DFT results

LaO$_6$SbTi (P2/m, #10) by DFT (r2SCAN) → conventional cell volume (36 atoms) 492.5 Å³
Li$_2$O$_9$Si$_4$ (Ccc2, #37) by DFT (r2SCAN) → unit cell volume 735.0 Å³, number of atoms in the cell 60, volume per atom 12.25 Å³
CrFeMnO$_4$ (Imma, #74) by r²SCAN+U → conventional cell volume 301.8 Å³, number of formula units Z 4, volume per atom 10.78 Å³
CaLuSeS (R3m) by hybrid DFT (HSE06) → conventional cell volume (hexagonal axes) 268.3 Å³, number of atoms in the cell 12
CuS (P4$_2$/mmc, #131) by PET-MAD-S 1.6 (machine-learned potential) → unit cell volume 70.65 Å³, number of formula units Z 2
Cs$_2$F$_6$MgSr (P4/mmm, #123) by DFT (r2SCAN) → unit cell volume 183.0 Å³, number of formula units Z 1, volume per atom 18.30 Å³
Cu$_2$K$_2$Pt$_3$S$_8$ (C2/m, #12) by DFT (r2SCAN) → unit cell volume (30 atoms) 668.4 Å³
Gd$_2$InNi$_2$ (Cmmm, #65) by DFT (r2SCAN) → volume of the unit cell (10 atoms) 207.0 Å³, volume per atom 20.70 Å³
Hf$_2$SbTe (P-6m2, #187) by rev-vdW-DF2 → volume of the unit cell 94.40 Å³, number of formula units Z 1
Fe2PtGa3 (P4/mmm) by SevenNet-0 (machine-learned potential) → volume of the unit cell 80.53 Å³, number of atoms in the cell 6, volume per atom 13.42 Å³
VIr7 (Fm-3m) by DFT (PBEsol) → volume of the conventional unit cell (32 atoms) 443.4 Å³
AlSb (F-43m, #216) by r²SCAN+D3(BJ) → volume of the unit cell (8 atoms) 233.0 Å³